Simulation summary

Bi8Ni8O23 in Pmn2_1, #31 was studied in r2SCAN, where its heat of formation equals -1.1 eV atom⁻¹.
CaTi2Ir3 in P4/mmm was studied in SevenNet-0 (machine-learned potential), where its heat of formation equals -0.8 eV atom⁻¹.